First-principles data

We ran DD-RSH-CAM on interstitial Nb in Sc11Nb3O24 in P1 (remark: further charges may be stable) and found that its double donor level (2+/+) above E<sub>v</sub> is 5.19 eV and its double donor level (2+/+) below E<sub>c</sub> is 0.62 eV.

We ran DFT-HSE06 on a Ca-site vacancy (V<sub>Ca</sub>) in triclinic CaSi<sub>2</sub>O<sub>5</sub> (on the 2i (0.32, 0.96, 0.32) site) and found that its acceptor level (0/−) above E<sub>v</sub> is 0.91 eV, its acceptor level (0/−) below E<sub>c</sub> is 6.03 eV, its double acceptor level (−/2−) above E<sub>v</sub> is 1.58 eV and its double acceptor level (−/2−) below E<sub>c</sub> is 5.36 eV.

When the Mo interstitial (Mo<sub>i</sub>) in trigonal YOF is calculated with r²SCAN with HSE06 band edges (remark: further charges may be stable), the triple donor level (3+/2+) above E<sub>v</sub> is 2.22 eV, the triple donor level (3+/2+) below E<sub>c</sub> is 4.43 eV, the double donor level (2+/+) above E<sub>v</sub> is 4.01 eV, the double donor level (2+/+) below E<sub>c</sub> is 2.63 eV, the donor level (+/0) above E<sub>v</sub> is 5.44 eV and the donor level (+/0) below E<sub>c</sub> is 1.20 eV.

We ran DFT-HSE06 on O vacancy in RbOH·H2O in Cmc21 (site 4a at 0 0.47 0.1) (remark: further charges may be stable) and found that its transition level (2+/0) above E<sub>v</sub> is 3.18 eV and its transition level (2+/0) below E<sub>c</sub> is 2.96 eV.